crystal	symmetry	case	theory	remark	result
stephanite (Ag5SbS4)	-	(100) surface, S termination above 2 Ag	r²SCAN	-	direction-averaged surface stress (tensile positive) 0.1 N/m
TlMnNpCl6	P-31c	-	r²SCAN+U+rVV10 shifted to the HSE06 gap	-	n(0) 1.77; high-frequency relative permittivity 3.13; refractive index at a wavelength of 589 nm 1.80; birefringence in the long-wavelength limit 0.042; birefringence Δn at 589 nm 0.050; Abbe number Vd 34
CdZn4Te4S	Imm2	-	r²SCAN+rVV10	-	volume 27.4 Å^3/atom
ordered Mg0.5Cd0.5Te	I-42d	Te-on-Cd antisite (TeCd)	r²SCAN+rVV10 with HSE06 band edges	further charges may be stable	0–0 transition energy for hole capture starting from charge state -2 1.63 eV; relaxation energy for hole capture in charge state -2 0.37 eV; free-to-bound emission peak (radiative hole capture, initial q = -2) 1.26 eV; PL FWHM (300 K, hole capture, initial charge -2) 0.33 eV
4H-zinc sulfide	-	Zn self-interstitial (Zn_i)	DD-RSH-CAM	further charges may be stable	double donor level (+2/+1) above Ev 2.86 eV; double donor level (+2/+1) below Ec 1.27 eV; donor level (+1/0) above Ev 3.10 eV; donor level (+1/0) below Ec 1.03 eV
C12H10Cu3N36O2	P-1	-	r²SCAN+rVV10	-	3d-projected electron count per Cu site in the occupied bands 9.3; barycentre of the filled part of the Cu 3d band referenced to the valence band edge Ev -2.45 eV; 2p-projected electron count per C site in the occupied bands 1.9; barycentre of the filled part of the C 2p band referenced to the valence band edge Ev -6.73 eV; 2p-projected electron count per O site in the occupied bands 5.1; barycentre of the filled part of the O 2p band referenced to the valence band edge Ev -4.14 eV
SrReCl6	R-3	-	r²SCAN+rVV10	-	heat of formation -1.64 eV atom⁻¹
Mg2RuGa	Imm2	-	r²SCAN	-	volume 16.0 Å^3/atom
Y5Ga2Te	I4/mcm	-	r²SCAN	-	mean atoms-in-molecules (AIM) charge on Y 1.28 e; mean atoms-in-molecules (AIM) charge on Ga -2.14 e; mean atoms-in-molecules (AIM) charge on Te -1.89 e
Co3Pt5	Cmmm	-	r²SCAN	-	ρ 17.1 g/cm^3
NbO (niobium monoxide)	Pm-3m	element: Li	the filling of voids (the only filling that fitted)	-	lithium uptake in atoms per formula unit 0.33
Pt2HfO6	P-31m	temperature: 300	Boltzmann equation in r²SCAN	-	lattice thermal conductivity (κxx + κyy + κzz)/3 at 300 K in r2SCAN 31.2 W/m·K; lattice thermal conductivity along the least conductive direction at 300 K (BTE, r2SCAN) 23.16 W/m·K; ratio of maximum to minimum directional lattice thermal conductivity at 300 K from the Boltzmann transport equation with the r2SCAN functional 1.52; mean phonon Γ/ω at 300 K (r2SCAN BTE) 0.60 %; r2SCAN BTE coherent share of κ_lat at 300 K 1.00 %
La4InTe2Se	P2/m	-	r²SCAN+rVV10	-	elastic stiffness constant C44 47.4 GPa; elastic stiffness constant C55 47.7 GPa; elastic stiffness constant C66 32.4 GPa; elastic stiffness constant C15 -21.4 GPa; elastic stiffness constant C25 23.9 GPa; elastic stiffness constant C35 0.9 GPa
Sr2HgTaO6	P-1	(100) surface	r²SCAN+D3	-	surface energy σ 0.96 J m⁻²
Mg2Ag2Au3	C2/m	-	r²SCAN	-	4d-projected electron count per Ag site in the occupied bands 9.9; centroid of the occupied Ag 4d PDOS (EF = 0) -5.05 eV; 5d-projected electron count per Au site in the occupied bands 9.8; centroid of the occupied Au 5d PDOS (EF = 0) -4.76 eV
Ba6Ag5Zn	Cmmm	-	r²SCAN	-	Vzz(Zn) 0.88 ×10²¹ V/m²; EFG asymmetry parameter η at the Zn site 0.09; Zn NQCC (absolute value) 2.59 MHz; maximum zinc nuclear quadrupole resonance (NQR) frequency 0.775 MHz
LiCrN2	I-42d	j: 0.2, double counting: following, bands: r2scan, kelvin: 600	r²SCAN+DMFT at 600 K with J = 0.2 eV	-	magnetic-ion contribution to the states at the poorer edge of the DMFT gap (0 if there is no gap or a wide band sets it) 0.00 %
MgNiBr4	R-3m	-	r²SCAN+U+rVV10 shifted to the HSE06 gap	-	no(589 nm) 2.03; RI at 589 nm (along c) 1.95
a-O0.6Ga0.4	-	electrons trapped by the film itself, site-to-site average	HSE	this method failed its lab check; a learned potential made the glass; only 1 of 6 sites gave a value	acceptor level (0/−1) above Ev 5.05 eV; acceptor level (0/−1) below Ec -1.37 eV; double acceptor level (−1/−2) above Ev 3.06 eV; double acceptor level (−1/−2) below Ec 0.62 eV
Ag2Cu2Sn	I4mm	-	MACE-MPA-0 (machine-learned potential)	-	lowest zone-centre optic mode frequency (negative when imaginary) 62.42 cm⁻¹
Li3Mg2PaSe6	C2/m	-	r²SCAN with spin–orbit coupling	-	valence-band spin splitting 0.00 meV; valence-band spin-splitting coefficient α 0.00 eV Å; spin splitting of the conduction band 0.00 meV; conduction-band spin-splitting constant α 0.00 eV Å
MgBi2Te4	R-3m	+3.6% [0001]/[1-100] shear strain	r²SCAN+D3(BJ)	without LO-TO splitting	highest optical phonon frequency at Γ 224 cm⁻¹
Y12Cu5Al	Immm	-	r²SCAN	-	plasma frequency ωp 1.67 eV; vF,rms 1.88 ×10⁵ m/s; interconnect figure of merit ρλ 35.9 ×10⁻¹⁶ Ω m²; plasma frequency along the direction where it is lowest 1.53 eV; largest principal value of ωp 1.90 eV; ρ0λ along the best axis 27.6 ×10⁻¹⁶ Ω m²
WMoS4	Amm2	N on S's site, site 4e at 0.5 0.12 0.83, in the growth that favours it most	r²SCAN+rVV10 with HSE06 band edges	-	defect formation energy at mid-gap 0.96 eV
Rb2MnF6	P63mc	-	r²SCAN+U	-	vibrational free energy at 50 K 48 meV per atom; vibrational free energy at 100 K 44 meV per atom; vibrational free energy at 200 K 27 meV per atom; vibrational free energy at 298 K 1 meV per atom; vibrational free energy at 600 K -119 meV per atom; vibrational free energy at 1000 K -334 meV per atom
TiNbMnFe	F-43m	-	r²SCAN	-	calculated band-gap energy 0.00 eV
RhSnSbO6	P42nm	at 600 K	r²SCAN	-	a-axis lattice thermal conductivity 13 W/m·K; lattice thermal conductivity along the b axis 13 W/m·K; lattice thermal conductivity κl in the c direction 18 W/m·K
Tb3Ir2Ge3	Cmcm	-	r²SCAN	-	plasma frequency ωp 2.99 eV; vF,rms 4.30 ×10⁵ m/s; interconnect figure of merit ρλ 25.4 ×10⁻¹⁶ Ω m²; plasma frequency along the direction where it is lowest 2.37 eV; largest principal value of ωp 3.95 eV; ρ0λ along the best axis 16.8 ×10⁻¹⁶ Ω m²
L12 Ag3In	-	-	r²SCAN	-	Tc (μ* = 0.10) 0.18 K; Tc (μ* = 0.16) 0.00 K
a-O0.6In0.4	-	Pd-on-In substitution (PdIn), site-to-site average	HSE	this method failed its lab check; a learned potential made the glass; often metastable	double acceptor level (−1/−2) above Ev 3.20 eV; double acceptor level (−1/−2) below Ec -1.10 eV
α-magnesium arsenide	-	Ge-on-As substitution (GeAs), crystallographic site 8a located at 0, 0, 0	HSE	-	donor level (+1/0) above Ev 0.16 eV; donor level (+1/0) below Ec 1.89 eV; acceptor level (0/−1) above Ev 0.74 eV; acceptor level (0/−1) below Ec 1.31 eV
Y0.75La0.25ScO3	Pnma	randomly substituted solid solution	r²SCAN	-	heat of formation -3.84 eV atom⁻¹